DFT results

Heusler GaNi2Sc; SCAN; mean density of states in a window of roughly ±0.2 eV centred on E_F: 0.576 states/eV per atom; mean magnitude of the group velocity on the Fermi surface: 4.880 10⁵ m/s
lithium vanadium tungsten oxide LiVWO6 (#146); HSE06; computed direct band gap: 3.91 eV
rock-salt CaSe; PBEsol; computed E_gap: 1.88 eV [measured: band gap 3.85 eV (NaCl type, single crystal, 2 K, indirect, X conduction band to Gamma valence band)]
BaAu2 intermetallic (#62); PBE; calculated density: 9.73 g/cm^3; formation energy ΔE_cp relative to the most competing phases: 145 meV per atom; cohesive energy (E_coh): 3.27 eV per atom; DOS at E_F: 0.25 per eV per atom
indium molybdenum sulfide InMo6S8 (#148); r²SCAN; enthalpy of formation: -0.77 eV per atom
rock-salt LaTe (Fm-3m), at 4.5 GPa; PBEsol; electronic mean free path ℓ at 300 K: 7.026 nm
tantalum rhenium boride TaReB (#63); PBE; enthalpy of formation: -0.50 eV per atom
calcium cobalt hydride Ca2CoH4 (#139); r²SCAN; computed E_gap: 0.00 eV